Computed values

crystal	symmetry	method	result	lab value
rhombohedral Ca3GaN3	R3m, rhombohedral	r²SCAN	energy above the ground-state hull 94 meV/atom; cohesive energy 4.22 eV atom⁻¹; theoretical density 3.28 g cm⁻³	-
SrPbGa4O8	Imm2	r²SCAN	energy above the ground-state hull 29 meV/atom; cohesive energy 4.89 eV atom⁻¹; theoretical density 5.79 g cm⁻³; ΔEf with SOC -2.102 eV atom⁻¹	-
triclinic C11H16Cl3N5Pd	P-1, triclinic	r2SCAN+rVV10	energy above the ground-state hull 199 meV/atom; cohesive energy 4.50 eV atom⁻¹; theoretical density 1.98 g cm⁻³	-
cubic Pt2Cm2O7	Fd-3m, cubic	r²SCAN	energy above the ground-state hull 0.0 meV/atom; cohesive energy 5.59 eV atom⁻¹; theoretical density 11.81 g cm⁻³; net magnetisation 0.00 μB per formula unit; ΔEf with SOC -2.063 eV atom⁻¹	-
TlMnPuCl6	P-31c	r2SCAN+U	energy above the ground-state hull 33 meV/atom; theoretical density 4.19 g cm⁻³	-
orthorhombic PuCl5F	Imm2, orthorhombic	r2SCAN+rVV10	energy above the ground-state hull 181 meV/atom; cohesive energy 3.32 eV atom⁻¹; theoretical density 3.58 g cm⁻³; ΔEf with SOC -1.754 eV atom⁻¹	-
orthorhombic Ag2Se	Pnma, orthorhombic	r²SCAN	energy above the ground-state hull 9 meV/atom; cohesive energy 2.88 eV atom⁻¹; theoretical density 8.00 g cm⁻³	Ag2Se (P212121): cohesive energy = 2.91 eV per atom (heats of formation), density = 8.19 g/cm³
TlUBr6	Cc	r2SCAN+rVV10	energy above the ground-state hull 0.0 meV/atom; cohesive energy 3.48 eV atom⁻¹; theoretical density 5.13 g cm⁻³; ΔEf with SOC -1.313 eV atom⁻¹	-
orthorhombic Ba2YMnS5	Cmc2_1, orthorhombic	r2SCAN+rVV10	energy above the ground-state hull 57 meV/atom; cohesive energy 5.09 eV atom⁻¹; theoretical density 4.13 g cm⁻³	-
C16H13BF2O3	P-1	r2SCAN+rVV10	energy above the ground-state hull 177 meV/atom; cohesive energy 5.30 eV atom⁻¹; theoretical density 1.56 g cm⁻³	-
tetragonal CaCuMg30O32	P4/mmm, tetragonal	r2SCAN+U	energy above the ground-state hull 20 meV/atom; theoretical density 3.69 g cm⁻³	-
monoclinic K2Na2OsO6	C2/m, monoclinic	r²SCAN	energy above the ground-state hull 24 meV/atom; cohesive energy 4.18 eV atom⁻¹; theoretical density 4.10 g cm⁻³; ΔEf with SOC -1.541 eV atom⁻¹	-
KYMo2O8	Pbcn	r²SCAN	energy above the ground-state hull 0.0 meV/atom; cohesive energy 5.89 eV atom⁻¹; theoretical density 4.00 g cm⁻³	density = 4.1 g/cm³ (orthorhombic, directly measured)
rhombohedral K3Y3PaS8	R-3m, rhombohedral	r2SCAN+rVV10	energy above the ground-state hull 21 meV/atom; cohesive energy 5.28 eV atom⁻¹; theoretical density 3.52 g cm⁻³; ΔEf with SOC -2.131 eV atom⁻¹	-
triclinic C13H13FN2O3	P-1, triclinic	r2SCAN+rVV10	energy above the ground-state hull 275 meV/atom; cohesive energy 4.93 eV atom⁻¹; theoretical density 1.45 g cm⁻³	-
Cs3NpF6	C2/m	r2SCAN+U	energy above the ground-state hull 16 meV/atom; theoretical density 4.90 g cm⁻³	-